Calculated properties

compound; space group; method; result
AgAl4Au3La2; P-4m2, No. 115; DFT-r2SCAN; "energy above the hull (EAH) 0.0 meV atom⁻¹; energy of cohesion 4.28 eV/atom; Fermi-level density of states 0.55 per eV per atom; bare Sommerfeld coefficient 12.9 mJ/(mol K²); D_calc 8.63 g/cm3; DFT+SOC formation energy -0.770 eV/atom"
Au5InPd2; Pbam, No. 55; DFT-r2SCAN; "energy above the hull (EAH) 9 meV atom⁻¹; energy of cohesion 3.69 eV/atom; Fermi-level density of states 0.25 per eV per atom; bare Sommerfeld coefficient 4.64 mJ/(mol K²); D_calc 15.91 g/cm3; DFT+SOC formation energy -0.232 eV/atom"
Al4Cu3La2Pd; P-4m2, No. 115; DFT-r2SCAN; "energy above the hull (EAH) 46 meV atom⁻¹; energy of cohesion 4.32 eV/atom; Fermi-level density of states 0.70 per eV per atom; bare Sommerfeld coefficient 16.5 mJ/(mol K²); D_calc 5.99 g/cm3"
Ca2AlSi3; Imm2; DFT-r2SCAN; "energy above the hull (EAH) 39 meV atom⁻¹; energy of cohesion 4.05 eV/atom; Fermi-level density of states 0.29 per eV per atom; bare Sommerfeld coefficient 4.14 mJ/(mol K²); D_calc 2.52 g/cm3"
Ga4Ge2Y3; P-62m, No. 189; DFT-r2SCAN; "energy above the hull (EAH) 99 meV atom⁻¹; energy of cohesion 4.15 eV/atom; Fermi-level density of states 0.38 per eV per atom; bare Sommerfeld coefficient 8.01 mJ/(mol K²); D_calc 6.28 g/cm3"
La4CoGe2; P21/m; DFT-r2SCAN; "energy above the hull (EAH) 108 meV atom⁻¹; energy of cohesion 4.60 eV/atom; Fermi-level density of states 0.45 per eV per atom; bare Sommerfeld coefficient 7.42 mJ/(mol K²); D_calc 6.60 g/cm3"
BiGaPSr2; P21/m, No. 11; r2SCAN+rVV10; "energy above the hull (EAH) 78 meV atom⁻¹; energy of cohesion 3.52 eV/atom; Fermi-level density of states 0.41 per eV per atom; bare Sommerfeld coefficient 4.85 mJ/(mol K²); D_calc 5.21 g/cm3; DFT+SOC formation energy -0.905 eV/atom"
TaZn16; Cmcm, No. 63; DFT-r2SCAN; "energy above the hull (EAH) 0.0 meV atom⁻¹; energy of cohesion 1.88 eV/atom; Fermi-level density of states 0.20 per eV per atom; bare Sommerfeld coefficient 8.2 mJ/(mol K²); D_calc 8.30 g/cm3; DFT+SOC formation energy -0.028 eV/atom"